| Formula | Space group | Theory | Formation energy [eV/atom] |
|---|---|---|---|
| As2 Ba5 O2 | Ima2 | r2SCAN+rVV10 | -2.01 |
| Ga2 Mn3 O8 | C2/m | r2SCAN+U | -2.02 |
| Lu1 Na2 Sc1 Te4 | P2/m | PBEsol | -1.20 |
| Ir2OsTe6 | Pnma | r²SCAN | -0.28 |